We ran vdW-DF-cx on NNaSn in P63mc, #186 and found that its unit cell volume (Z = 2) is 105.1 Å³.
When Zr2TiPd2Si3 in Cmc21 is calculated with DFT (PBEsol), the cell volume is 509.5 Å³ and the number of formula units Z is 4.
When Hf2Nb2B3 in C2/m is calculated with PET-MAD-S 1.6 (machine-learned potential), the unit cell volume (14 atoms) is 206.3 Å³.
When Sr2Bi2O2Te3 in C2/m is calculated with SevenNet-l3i5 (machine-learned potential), the cell volume V is 517.5 Å³ and the number of formula units Z is 2.